Calculated properties

[DFT-r2SCAN] Y6SiS4 [Cmcm]: cell volume V (Z = 4) = 997.5 Å³, volume per atom = 22.67 Å³